| compound | space group | functional | optical dielectric constant (real part, 633 nm) | imaginary part of the dielectric function at 633 nm |
|---|---|---|---|---|
| Y2Ni3AlSi4 | P-4m2 | r2SCAN | 7.5 | 17 |
| TaAu4Zn5 | P4/mmm, #123 | r2SCAN | -8.2 | 18 |
| TiIrZn | Cmcm, #63 | r2SCAN | 7.5 | 18 |
| YRh5Si2 | Immm, #71 | r2SCAN | -4.9 | 20 |
| CaLa2Cu4Si4 | Immm, #71 | r2SCAN | -0.79 | 12 |
| Y4Ru2Zn | R-3m, #166 | r2SCAN | -0.48 | 21 |
| Ba6S5F | C2/m, #12 | r2SCAN+rVV10 | 2.9 | 0.18 |
| Pd3Cu2Al | Cmmm, #65 | r2SCAN | -9.3 | 16 |
| Zr4C2SbTe | P-6m2 | r2SCAN | -1.7 | 14 |
| NaSr2 | I4/mmm, #139 | r2SCAN | -7.2 | 3.0 |
| Ba2Au6SnSi | R-3m | r2SCAN | -6.2 | 16 |
| LaAu2In2 | P4/nmm, #129 | r2SCAN | -8.0 | 15 |
| Li2In | Cmcm, #63 | r2SCAN | 0.73 | 14 |
| Nb2V3Rh | P63/mmc, #194 | r2SCAN | 1.8 | 33 |
| ScMg2Ir2 | Cmmm, #65 | r2SCAN | -6.9 | 20 |
| MgFeRhPd | F-43m, #216 | r2SCAN | -0.11 | 21 |
| PdCu6Ag | P4/mmm, #123 | r2SCAN | -13 | 12 |
| Nb4GaC2As | P-6m2, #187 | r2SCAN | 4.3 | 21 |
| YAg8Zn4 | I4/mmm | r2SCAN | -18 | 11 |
| Sr2RhZn | Amm2, #38 | r2SCAN | -1.5 | 13 |
| Pd4Pt5Sn4 | I4/m, #87 | r2SCAN | -3.8 | 19 |
| Hf6PdGa2 | P-62m, #189 | r2SCAN | 4.9 | 21 |
| VCrIr2 | P4/mmm, #123 | r2SCAN | -2.7 | 34 |
| Y2RuPt3Si4 | P-4m2, #115 | r2SCAN | 2.0 | 17 |